At the r2SCAN meta-GGA level, Np₃S₅ (space group Pnma, orthorhombic) shows a volume of the conventional unit cell of 718.4 Å³ and a number of formula units Z of 4. At the GGA-PBEsol level, delafossite AlCuO₂ (space group R-3m, rhombohedral) shows a cell volume V (hexagonal axes) of 119.1 Å³ and a number of atoms in the cell of 12. According to r2SCAN meta-GGA, CoFe₆Ge (space group P4/mmm, tetragonal) has a cell volume (Z = 1) of 94.96 Å³. According to r²SCAN+U+rVV10, TlMnCrCl6 (space group P312) has a conventional cell volume of 242.9 Å³, a number of formula units Z of 1 and a volume per atom of 26.99 Å³. At the PW91 level, MgO (space group Fm-3m, cubic) shows a volume of the conventional unit cell of 78.29 Å³ and a number of atoms in the cell of 8. At the r2SCAN meta-GGA level, TiBe₂La₂O₇ (space group P-42₁m, tetragonal) shows a cell volume (24 atoms) of 298.1 Å³. According to PET-OMat-S (machine-learned potential), HfZr3In2 (space group P-3m1) has a unit-cell volume of 134.1 Å³, a number of formula units Z of 1 and a volume per atom of 22.35 Å³. According to GGA-PBEsol, Pd2InAl (space group Fm-3m) has a unit-cell volume of 251.0 Å³, a number of formula units Z of 4 and a volume per atom of 15.69 Å³. At the r2SCAN meta-GGA level, Zn₂Mg₂RbAs₃ (space group R-3m, rhombohedral) shows a cell volume V (hexagonal axes) of 579.1 Å³ and a number of atoms in the cell of 24. According to AM05, HgBa₂S₅ (space group Pnma, orthorhombic) has a unit cell volume (32 atoms) of 877.8 Å³. At the PET-MAD-S 1.6 (machine-learned potential) level, CuLa₃ (space group Pnma, orthorhombic) shows a unit cell volume of 483.5 Å³ and a number of formula units Z of 4. At the SevenNet-l3i5 (machine-learned potential) level, La2ScRuO6 (space group P4/mmm) shows a cell volume of 131.1 Å³ and a number of formula units Z of 1.